Calculated properties

[DFT-HSE06] Si2N2O (Cmc21), F on O's site next to a vacancy of N (remark: F_O–v_N(0) can rearrange into a lower defect; F_O–v_N can rearrange into a lower defect; the host may rearrange around F_O(0); v_N(0) can rearrange into a lower defect; v_N can rearrange into a lower defect): association energy (positive = bound) for neutral pair from neutral constituents = 2.72 eV
[DFT-PBEsol] TaScC2 (R-3m), on the lattice of YTaC2: resistivity–mean free path product in the basal plane = 23.91 10⁻¹⁶ Ω m², ρ_0λ along c = 29.78 10⁻¹⁶ Ω m²
[DFT-r2SCAN] Hf3Fe4P4 (Immm): d ln M/d ln V = 1.55, incompressibility K = 164 GPa
[r²SCAN+U+rVV10] molybdenum(III) bromide (Fddd): shear modulus μ = 11 GPa, Young's modulus E = 29 GPa
[a learned potential, harmonic, on a structure that the potential relaxed and DFT didn't] Sn3Sr24SiO32 (Pm-3m): lowest Γ-point optical phonon frequency from a machine-learned potential (negative if imaginary) = 75 cm^-1, maximum phonon frequency at Γ from a machine-learned interatomic potential (no NAC) = 561 cm^-1, phonon ω_min over cell-doubling q (ML potential, < 0 if imaginary) = 51 cm^-1, wavenumber of the largest imaginary mode from a machine-learned force field (written as negative, 0 if absent) = 0 cm^-1, highest phonon frequency from a machine-learned interatomic potential = 592 cm^-1, ⟨ω_ph⟩ (ML potential) = 269 cm^-1
[DFT-r2SCAN] AuAgS4 (P2/c): mean on-site interatomic force constant (IFC) for Ag = 41 N/m, mean on-site interatomic force constant (IFC) for Au = 212 N/m, mean on-site interatomic force constant (IFC) for S = 154 N/m
[r²SCAN+U shifted to the HSE06 gap] NiTe2O5 (Pnma): refractive index in the long-wavelength limit = 2.13, optical permittivity ε_opt = 4.52, real refractive index (589 nm) = 2.20, birefringence in the long-wavelength limit = 0.121, Δn at 589 nm = 0.143, Abbe number (ν_d) = 20
[Boltzmann transport at a constant relaxation time (r²SCAN's bands fitted to HSE06's, with spin-orbit coupling)] orthorhombic Sr2Si (Pnma), temperature: 900, bands: hse06, doping: 20: S (n-type, 10²⁰ cm⁻³, 900 K, constant τ) = -174 uV/K, conductivity effective mass at an electron concentration of 10²⁰ cm⁻³ and 900 K = 0.46 m₀, n-type N_v*K* at 900 K and a carrier density of 10²⁰ cm⁻³ = 1.3, n-type PF_max (900 K, τ = 10 fs) = 39.9 μW/(cm K²), peak thermoelectric power factor (PF) for electrons along the most favorable axis at 900 K with a constant relaxation time of 10 fs = 46.2 μW/(cm K²), best-to-worst-axis S²σ ratio at 900 K, at the electron concentration that maximises the best-axis S²σ = 1.3